DFT results

formula, space group, system, functional, result
Pd9InSb2, "P-3m1, #164", [0001]–[1-100] shear strain: +4.5%, SevenNet-0 (machine-learned potential), total energy per atom referenced to zero strain 2.848 meV per atom; τ 1.172 GPa
Mg2Cd3S5, "Imm2, #44", +1% biaxial strain parallel to (100), SevenNet-l3i5+D3(BJ) (machine-learned potential), total energy per atom referenced to zero strain 1.163 meV per atom; mean in-plane stress (negative in compression) 0.784 GPa